Within r2SCAN + spin-orbit coupling, electron transport in SeS (C2) is found to have a peak thermoelectric power factor per relaxation time at 300 K for a thermopower magnitude of 100 μV/K or more of 10 ×10¹⁰ W/(m K² s). Electrons in CuAuS4 (P2/c) was studied in r2SCAN + spin-orbit coupling (remark: The undoped crystal's own electrons and holes change the coefficient by 10 μV/K or more up to 10¹⁸ per cm³ at 300 K, up to 10¹⁹ at 600 K and up to 10²⁰ at 900 K, and the second set's often at heavier doping and lower temperature too. Those values hang on the gap, and on giving electrons and holes the same relaxation time. r2SCAN usually makes a gap too narrow. HSE06 gives these bands a gap of 0.71 eV), where its peak thermoelectric power factor per relaxation time at 300 K equals 21 ×10¹⁰ W/(m K² s), its peak thermoelectric power factor per relaxation time at 600 K equals 45 ×10¹⁰ W/(m K² s) and its peak thermoelectric power factor per relaxation time at 900 K equals 57 ×10¹⁰ W/(m K² s). Electron transport in Li(H₂SeO₃)(HSeO₃) (Pc) was studied in r2SCAN + spin-orbit coupling, where its peak thermoelectric power factor per relaxation time at 300 K equals 6.8 ×10¹⁰ W/(m K² s), its peak thermoelectric power factor per relaxation time at 600 K equals 15 ×10¹⁰ W/(m K² s) and its peak thermoelectric power factor per relaxation time at 900 K equals 20 ×10¹⁰ W/(m K² s). Within HSE06 + spin-orbit coupling, electron transport in Y₃NTe₃ (P2₁/c) is found to have a peak thermoelectric power factor per relaxation time at 300 K of 7.7 ×10¹⁰ W/(m K² s), a peak thermoelectric power factor per relaxation time at 600 K of 17 ×10¹⁰ W/(m K² s) and a peak thermoelectric power factor per relaxation time at 900 K of 22 ×10¹⁰ W/(m K² s). Electron transport in dysprosium phosphide DyP (Fm3̄m) was studied in r2SCAN + spin-orbit coupling (remark: The undoped crystal's own electrons and holes change the coefficient by 10 μV/K or more up to 10²⁰ per cm³ at 300 K, up to 10²⁰ at 600 K and up to 10²¹ at 900 K, and the second set's often at heavier doping and lower temperature too. Those values hang on the overlap, and on giving electrons and holes the same relaxation time. r2SCAN can close a real gap. In the DFT code and without spin-orbit coupling, HSE06 gives these bands no gap), where its peak thermoelectric power factor per relaxation time at 300 K equals 2.1 ×10¹⁰ W/(m K² s), its peak thermoelectric power factor per relaxation time at 600 K equals 8.1 ×10¹⁰ W/(m K² s) and its peak thermoelectric power factor per relaxation time at 900 K equals 17 ×10¹⁰ W/(m K² s). P-type transport in rubidium lutetium sulfide RbLuS₂ (R3̄m) was studied in r2SCAN + spin-orbit coupling, where its peak thermoelectric power factor per relaxation time at 300 K equals 8.6 ×10¹⁰ W/(m K² s), its peak thermoelectric power factor per relaxation time at 600 K equals 21 ×10¹⁰ W/(m K² s) and its peak thermoelectric power factor per relaxation time at 900 K equals 36 ×10¹⁰ W/(m K² s). P-type transport in Hf(CN₂)₂ (Pbcn) was studied in HSE06 + spin-orbit coupling, where its peak thermoelectric power factor per relaxation time at 600 K equals 21 ×10¹⁰ W/(m K² s) and its peak thermoelectric power factor per relaxation time at 900 K equals 28 ×10¹⁰ W/(m K² s). Within r2SCAN + spin-orbit coupling, p-type transport in delafossite CuInO₂ (R3̄m) (remark: The undoped crystal's own electrons and holes change the coefficient by 10 μV/K or more up to 10¹⁹ per cm³ at 600 K and up to 10²⁰ at 900 K, and the second set's often at heavier doping and lower temperature too. Those values, of which some even have their sign reversed, hang on the gap, and on giving electrons and holes the same relaxation time. r2SCAN usually makes a gap too narrow. HSE06 gives these bands a gap of 1.68 eV) is found to have a peak thermoelectric power factor per relaxation time at 300 K of 46 ×10¹⁰ W/(m K² s), a peak thermoelectric power factor per relaxation time at 600 K of 72 ×10¹⁰ W/(m K² s) and a peak thermoelectric power factor per relaxation time at 900 K of 82 ×10¹⁰ W/(m K² s). P-type transport in SrTeO₃ (P2₁/c) was studied in r2SCAN + spin-orbit coupling (remark: The holes are so heavy that they may hop rather than move in bands, which the calculation assumes), where its peak thermoelectric power factor per relaxation time at 300 K equals 15 ×10¹⁰ W/(m K² s), its peak thermoelectric power factor per relaxation time at 600 K equals 19 ×10¹⁰ W/(m K² s) and its peak thermoelectric power factor per relaxation time at 900 K equals 18 ×10¹⁰ W/(m K² s). Within r2SCAN + spin-orbit coupling, p-type transport in Ruddlesden-Popper NaYTiO₄ (Pbcm) is found to have a peak thermoelectric power factor per relaxation time at 300 K of 4.7 ×10¹⁰ W/(m K² s), a peak thermoelectric power factor per relaxation time at 600 K of 18 ×10¹⁰ W/(m K² s) and a peak thermoelectric power factor per relaxation time at 900 K of 25 ×10¹⁰ W/(m K² s). Electron transport in half-Heusler YPdSb was studied in r2SCAN + spin-orbit coupling (remark: The undoped crystal's own electrons and holes change the coefficient by 10 μV/K or more up to 10¹⁸ per cm³ at 300 K, up to 10²⁰ at 600 K and up to 10²⁰ at 900 K, and the second set's often at heavier doping and lower temperature too. Those values, of which some even have their sign reversed, hang on the gap, and on giving electrons and holes the same relaxation time. HSE06 gives these bands a gap of 0.34 eV), where its peak thermoelectric power factor per relaxation time at 300 K equals 22 ×10¹⁰ W/(m K² s), its peak thermoelectric power factor per relaxation time at 600 K equals 53 ×10¹⁰ W/(m K² s) and its peak thermoelectric power factor per relaxation time at 900 K equals 89 ×10¹⁰ W/(m K² s). P-type transport in sodium aluminum selenide NaAlSe₂ (I4/mcm) was studied in HSE06 + spin-orbit coupling, where its peak thermoelectric power factor per relaxation time at 300 K equals 21 ×10¹⁰ W/(m K² s), its peak thermoelectric power factor per relaxation time at 600 K equals 47 ×10¹⁰ W/(m K² s) and its peak thermoelectric power factor per relaxation time at 900 K equals 63 ×10¹⁰ W/(m K² s). Within HSE06 + spin-orbit coupling, holes in AgAlTeS (I212121) is found to have a peak thermoelectric power factor per relaxation time at 300 K for a thermopower magnitude of 100 μV/K or more of 19 ×10¹⁰ W/(m K² s). P-type transport in SrCu₂GeS₄ (P3₂21) was studied in HSE06 + spin-orbit coupling, where its peak thermoelectric power factor per relaxation time at 300 K equals 5.1 ×10¹⁰ W/(m K² s), its peak thermoelectric power factor per relaxation time at 600 K equals 11 ×10¹⁰ W/(m K² s) and its peak thermoelectric power factor per relaxation time at 900 K equals 17 ×10¹⁰ W/(m K² s). P-type transport in Al₃BN₄ (Cm) was studied in HSE06 + spin-orbit coupling, where its peak thermoelectric power factor per relaxation time at 300 K for a thermopower magnitude of 100 μV/K or more equals 11 ×10¹⁰ W/(m K² s). Within r2SCAN + spin-orbit coupling, p-type transport in zinc oxide ZnO (P6₃mc) (remark: The undoped crystal's own electrons and holes change the coefficient by 10 μV/K or more up to 10¹⁸ per cm³ at 900 K, and the second set's often at heavier doping and lower temperature too. Those values hang on the gap, and on giving electrons and holes the same relaxation time. r2SCAN usually makes a gap too narrow) is found to have a peak thermoelectric power factor per relaxation time at 300 K of 11 ×10¹⁰ W/(m K² s), a peak thermoelectric power factor per relaxation time at 600 K of 29 ×10¹⁰ W/(m K² s) and a peak thermoelectric power factor per relaxation time at 900 K of 47 ×10¹⁰ W/(m K² s).